Simulation summary

DFT (r2SCAN) gives Ca2CrSbO6 (space group No. 12) (remark: another spin order may be lower) a magnetic moment of 3.0 μB/formula unit.

DFT (r2SCAN) predicts that Zn7Al22O40 (space group C2) has a magnetic moment of 0.00 μB per formula unit.

DFT (r2SCAN) gives Mn2O3 (space group I4/m) a magnetic moment of 0.00 μB/formula unit.

DFT (r2SCAN) predicts that Hf4AlN2 (hafnium aluminum nitride) (space group No. 63) has a total spin moment per formula unit of 0.00 μB.

DFT (r2SCAN) gives intermetallic LaCdGa (space group No. 12) a net moment of 0.00 μB per formula unit.

DFT (PBE) predicts that LiCo6P4 (space group P-6m2) has a net moment of 0.00 μB/formula unit.

DFT (PBE) predicts that LaPtGe (lanthanum platinum germanide) (space group No. 109) has a magnetic moment per formula unit of 0.00 μB.

DFT (r2SCAN) gives intermetallic RuCuCo (space group No. 156) (remark: other calculations of this phase find no net moment) a net magnetic moment of 1.83 μB per formula unit.

DFT (r2SCAN) gives Co3Ni4H3 (cobalt nickel hydride) (space group No. 166) a net moment of 4.27 μB per formula unit.

v2-sregTM gives Sr2FeTaO6 (strontium iron tantalum oxide) (space group No. 123) (remark: other calculations of this phase find no net moment) a total magnetic moment of 4.10 μB/formula unit.

DFT (PBE) predicts that Pt3Al (space group Pm-3m) has a total spin moment of 0.00 μB per formula unit.

hybrid DFT (HSE06) gives NbMn2Te6 (niobium manganese telluride) (space group No. 12) (remark: another spin order may be lower) a total spin moment of 6.05 μB/formula unit.